Calculations on Mo2O8PbSr in I-4 (-0.8% uniaxial strain along [001]) with HSE06 hybrid DFT yield an average strain perpendicular to the loading direction of 0.231 %.

Calculations on kotulskite (palladium monotelluride) in P63/mmc (-0.75% uniaxial strain along [0001]) with r2SCAN meta-GGA yield an average strain perpendicular to the loading direction of 0.242 %.

With r2SCAN meta-GGA, we obtain for ordered Hg0.5Cd0.5Se0.5Te0.5 in P3m1 (+2.4% uniaxial strain along [1-100]) an average strain perpendicular to the loading direction of -0.859 %.

Calculations on anatase hafnium dioxide (-1% uniaxial strain along [001]) with r2SCAN meta-GGA yield an average strain perpendicular to the loading direction of 0.294 %.

Calculations on ordered Sc0.5Ga0.5N in P3m1 (-1.5% uniaxial strain along [1-100]) with r2SCAN meta-GGA yield an average strain perpendicular to the loading direction of 0.508 %.

With HSE06 hybrid DFT, we obtain for cesium hexachlorozirconate in P-3m1 (+1.5% uniaxial strain along [1-100]) an average strain perpendicular to the loading direction of -0.343 %.